Calculated properties

When AlRh2Mg (space group Fm-3m) is calculated with r²SCAN, the wavenumber of the lowest-lying optical phonon at the Brillouin zone centre (negative if imaginary) is 200.9 cm^-1, the mean coefficient of linear thermal expansion at T = 300 K is 9.003 ppm/K, the Grüneisen constant γ at 300 K is 1.740, the constant-pressure heat capacity at 300 K is 91.08 J/(mol K) and the S at 298.15 K is 102.52 J/(mol K).
When Sn3IrRh2La3 (space group P-62m) is calculated with r²SCAN, the E_hull is 2 meV/atom, the cohesive energy of the solid is 5.31 eV per atom, the DOS at the Fermi level is 0.79 per eV per atom, the band value of the electronic specific heat coefficient is 16.83 mJ/(mol K²), the crystallographic density D_x is 9.36 g/cm³ and the formation energy per atom including spin-orbit coupling is -0.914 eV per atom.
We ran r2SCAN+rVV10 on SnEu2LaN (space group P4/mmm) and found that its E_hull is 0.0 meV/atom, its cohesive energy of the solid is 4.62 eV per atom, its DOS at the Fermi level is 0.62 per eV per atom, its band value of the electronic specific heat coefficient is 7.35 mJ/(mol K²), its crystallographic density D_x is 7.46 g/cm³ and its formation energy per atom including spin-orbit coupling is -1.174 eV per atom.
When Au2NiSn (space group R3m) is calculated with PBEsol+DMFT, the electronic specific heat coefficient is 7.380 mJ/(mol K²).
When Al4Au4La (space group P4_2/nmc) is calculated with r²SCAN, the E_hull is 52 meV/atom, the cohesive energy of the solid is 4.18 eV per atom, the DOS at the Fermi level is 0.38 per eV per atom, the band value of the electronic specific heat coefficient is 8.01 mJ/(mol K²), the crystallographic density D_x is 9.86 g/cm³ and the formation energy per atom including spin-orbit coupling is -0.649 eV per atom.
When InCu2Bi2O4Te2 (space group I4/mmm) is calculated with r2SCAN+rVV10, the E_hull is 11 meV/atom, the cohesive energy of the solid is 3.93 eV per atom, the DOS at the Fermi level is 0.16 per eV per atom, the band value of the electronic specific heat coefficient is 4.2 mJ/(mol K²), the crystallographic density D_x is 8.37 g/cm³ and the formation energy per atom including spin-orbit coupling is -0.912 eV per atom.
We ran r²SCAN on La4Ni3Cu (space group Pmm2) and found that its E_hull is 9 meV/atom, its cohesive energy of the solid is 4.43 eV per atom, its DOS at the Fermi level is 0.90 per eV per atom, its band value of the electronic specific heat coefficient is 16.88 mJ/(mol K²) and its crystallographic density D_x is 7.08 g/cm³.
When Pd8NiMn2 (space group C2/m) is calculated with r²SCAN, the E_hull is 40 meV/atom, the cohesive energy of the solid is 4.23 eV per atom, the DOS at the Fermi level is 0.59 per eV per atom, the band value of the electronic specific heat coefficient is 15.2 mJ/(mol K²) and the crystallographic density D_x is 10.54 g/cm³.
When MoTiSe2Te2 (space group P-6m2) is calculated with PBEsol+DMFT, the electronic specific heat coefficient is 5.202 mJ/(mol K²).
When Fe13Ga9 (space group C2/m) is calculated with r²SCAN, the E_hull is 25 meV/atom, the cohesive energy of the solid is 4.01 eV per atom, the DOS at the Fermi level is 0.42 per eV per atom, the band value of the electronic specific heat coefficient is 21.6 mJ/(mol K²) and the crystallographic density D_x is 7.84 g/cm³.
When GaBi3Se6 (space group P2_1/m) is calculated with PET-MAD, harmonic, at constant volume, on a structure that the potential relaxed and DFT didn't, the harmonic vibrational heat capacity at T = 298 K using a machine-learning force field (MLFF) is 242 J/(mol K).
We ran PBEsol+DMFT on Hf3Zr3CoAlIn (space group P-6) and found that its electronic specific heat coefficient is 31.275 mJ/(mol K²).
When Sr3MgIn2 (space group P4/mmm) is calculated with r²SCAN, the E_hull is 46 meV/atom, the cohesive energy of the solid is 2.37 eV per atom, the DOS at the Fermi level is 0.63 per eV per atom, the band value of the electronic specific heat coefficient is 8.94 mJ/(mol K²) and the crystallographic density D_x is 4.15 g/cm³.
When In2IrLi (space group Fm-3m) is calculated with PBEsol, the wavenumber of the lowest-lying optical phonon at the Brillouin zone centre (negative if imaginary) is 127.8 cm^-1, the mean coefficient of linear thermal expansion at T = 300 K is 13.37 ppm/K, the Grüneisen constant γ at 300 K is 2.038, the constant-pressure heat capacity at 300 K is 96.48 J/(mol K) and the S at 298.15 K is 145.68 J/(mol K).
When SnMnCr2N (space group P4/mmm) is calculated with r²SCAN, the E_hull is 84 meV/atom, the cohesive energy of the solid is 3.93 eV per atom, the DOS at the Fermi level is 0.41 per eV per atom, the band value of the electronic specific heat coefficient is 4.80 mJ/(mol K²), the crystallographic density D_x is 6.97 g/cm³ and the formation energy per atom including spin-orbit coupling is -0.281 eV per atom.
We ran r²SCAN on Ru3RhAl4 (space group P4/mmm) and found that its E_hull is 9 meV/atom, its cohesive energy of the solid is 5.68 eV per atom, its DOS at the Fermi level is 0.64 per eV per atom, its band value of the electronic specific heat coefficient is 12.08 mJ/(mol K²) and its crystallographic density D_x is 8.06 g/cm³.
We ran r2SCAN+rVV10 on amorphous Si49H40N11 at 1.806 g/cm³ (remark: a learned potential made the glass) and found that its vibrational entropy at 300 K is 1.64 k_B per atom and its zero point energy E_ZP is 134 meV/atom.
When W3TiTa (space group I4mm) is calculated with PBEsol+DMFT, the electronic specific heat coefficient is 11.150 mJ/(mol K²).
When CuCaSrSi3 (space group Fmmm) is calculated with r²SCAN, the E_hull is 14 meV/atom, the cohesive energy of the solid is 4.17 eV per atom, the DOS at the Fermi level is 0.13 per eV per atom, the band value of the electronic specific heat coefficient is 1.86 mJ/(mol K²) and the crystallographic density D_x is 3.55 g/cm³.
When BaCaTi2O6 (space group Amm2) is calculated with r²SCAN, the molar heat capacity at constant volume at 50 K is 29 J/(mol K), the molar heat capacity at constant volume at 100 K is 84 J/(mol K), the molar heat capacity at constant volume at 200 K is 159 J/(mol K), the molar heat capacity at constant volume at 298 K is 196 J/(mol K), the molar heat capacity at constant volume at 600 K is 233 J/(mol K) and the molar heat capacity at constant volume at 1000 K is 243 J/(mol K).
When InRu5Sc6 (space group Immm) is calculated with r²SCAN, the E_hull is 0.0 meV/atom, the cohesive energy of the solid is 5.44 eV per atom, the DOS at the Fermi level is 0.37 per eV per atom, the band value of the electronic specific heat coefficient is 10.6 mJ/(mol K²) and the crystallographic density D_x is 7.20 g/cm³.
When Ti5ZrN4 (space group C2/m) is calculated with r2SCAN, quasi-harmonic to first order, at constant pressure, with the electrons' part, if any, the r2SCAN-calculated heat capacity Cp at 300 K is 199 J/(mol K).
When ε-Fe is calculated with r²SCAN, the wavenumber of the lowest-lying optical phonon at the Brillouin zone centre (negative if imaginary) is 245.2 cm^-1, the mean coefficient of linear thermal expansion at T = 300 K is 7.457 ppm/K, the in-plane (⊥ c) coefficient of linear thermal expansion at 300 K is 6.109 ppm/K, the CTE ∥ c at 300 K is 10.15 ppm/K, the Grüneisen constant γ at 300 K is 1.868 and the constant-pressure heat capacity at 300 K is 23.11 J/(mol K). Measurements on Fe (Im-3m) find a linear thermal expansion coefficient of 12 10⁻⁶/K (at STP), a linear thermal expansion coefficient of 12.1 10⁻⁶/K (298 K), a Grüneisen parameter of 1.68 (298 K, thermal expansion) and a heat capacity of 26 J/(mol K) (273 to 373 K). Measurements on Fe (bcc (alpha), Im-3m) find a linear thermal expansion coefficient of 11.7 10⁻⁶/K (298 K).
We ran r²SCAN on Co2FeHf8 (space group C2/m) and found that its E_hull is 107 meV/atom, its cohesive energy of the solid is 5.99 eV per atom, its DOS at the Fermi level is 0.61 per eV per atom, its band value of the electronic specific heat coefficient is 15.7 mJ/(mol K²), its crystallographic density D_x is 12.88 g/cm³ and its formation energy per atom including spin-orbit coupling is -0.083 eV per atom.
We ran r²SCAN on PdNa2P (space group Cmcm) and found that its E_hull is 31 meV/atom, its cohesive energy of the solid is 2.91 eV per atom, its DOS at the Fermi level is 0.51 per eV per atom, its band value of the electronic specific heat coefficient is 4.84 mJ/(mol K²) and its crystallographic density D_x is 3.76 g/cm³.
We ran self-consistent phonons (a learned potential corrected by r2SCAN, on DFT's structure as the potential relaxed it when warm) on GaCuSi2As4 (space group I-42m) (temperature: 300) and found that its F_vib(300 K, SCPH, r2SCAN-corrected MLIP) is -5.0 meV/atom, its SCPH phonon entropy S_ph(300 K) from an ML potential with an r²SCAN correction is 234.4 J/(mol K), its minimum T with no imaginary phonon modes (SCPH + r²SCAN-corrected MLIP) is 0.0 K and its degree of anharmonicity σ at 300 K from SCPH with a machine-learned potential corrected to r2SCAN, neglecting zero-point vibrations is 0.18.
We ran PBEsol+DMFT on NbVCrCo (space group I4/mmm) and found that its electronic specific heat coefficient is 15.972 mJ/(mol K²).
When Zn6IrRu (space group Pmm2) is calculated with r²SCAN, the E_hull is 28 meV/atom, the cohesive energy of the solid is 2.98 eV per atom, the DOS at the Fermi level is 0.28 per eV per atom, the band value of the electronic specific heat coefficient is 5.36 mJ/(mol K²), the crystallographic density D_x is 10.51 g/cm³ and the formation energy per atom including spin-orbit coupling is -0.192 eV per atom.
When Ni2Au (space group P-3m1) is calculated with PBEsol+DMFT, the electronic specific heat coefficient is 59.22 mJ/(mol K²).
We ran r²SCAN on Ti2Si (space group I4/mcm) and found that its heat capacity C_p at 300 K is 66.6 J/(mol K), its specific heat (300 K) is 0.537 J/(g K) and its electronic heat capacity is 0.9 J/(mol K).
We ran r²SCAN on Al5PtRhCa (space group Imm2) and found that its E_hull is 89 meV/atom, its cohesive energy of the solid is 4.68 eV per atom, its DOS at the Fermi level is 0.41 per eV per atom, its band value of the electronic specific heat coefficient is 7.76 mJ/(mol K²), its crystallographic density D_x is 5.45 g/cm³ and its formation energy per atom including spin-orbit coupling is -0.783 eV per atom.
We ran r²SCAN on Ti6O13H2 (space group C2/m) and found that its vib. entropy (100 K) is 65 J/(mol K), its vib. entropy (200 K) is 202 J/(mol K), its vib. entropy (298 K) is 330 J/(mol K), its vib. entropy (600 K) is 624 J/(mol K) and its vib. entropy (1000 K) is 867 J/(mol K).